First-principles data

We ran rev-vdW-DF2 on triarsenic acid (No. 2) and found that its volume of the unit cell (Z = 1) is 184.9 Å³ and its volume per atom is 10.27 Å³.
When Ba2PtCuSb2 (No. 187) is calculated with PET-MAD-S 1.6 (machine-learned potential), the cell volume (Z = 1) is 177.3 Å³.
When CdHgSe2 (No. 160) is calculated with r2SCAN meta-GGA, the unit cell volume (hexagonal axes) is 351.6 Å³ and the number of atoms in the cell is 12.
We ran DFT (PBE) on alpha-SrSiO3 (C2/c) and found that its unit-cell volume is 921.0 Å³ and its number of atoms in the cell is 60.
When CaCuOBr (No. 166) is calculated with r2SCAN meta-GGA, the unit-cell volume (hexagonal axes) is 509.5 Å³ and the number of formula units Z is 6.
We ran SevenNet-l3i5+D3(BJ) (machine-learned potential) on Ga2AlN3 (No. 156) and found that its cell volume V (Z = 2) is 133.5 Å³.
We ran r2SCAN+D3(BJ)-ATM on ScAlPAs (R3m) and found that its volume of the unit cell (hexagonal axes) is 579.7 Å³ and its number of formula units Z is 6.
When SrPtSbH (No. 156) is calculated with r2SCAN meta-GGA, the unit-cell volume (Z = 1) is 83.12 Å³.
We ran DFT (PBE) on Fe2Hf3Ta2O13 (P1) and found that its volume of the unit cell is 271.6 Å³ and its number of atoms in the cell is 20.
We ran PET-OMat-S (machine-learned potential) on NaTaN2 (No. 166) and found that its unit cell volume (hexagonal axes, 12 atoms) is 171.0 Å³.
When Zr3TiO8 (No. 25) is calculated with PBE+U+D3(BJ), the unit cell volume (12 atoms) is 132.0 Å³.
We ran revPBE on Hg3SSeTe (P3m1) and found that its unit-cell volume (6 atoms) is 193.3 Å³.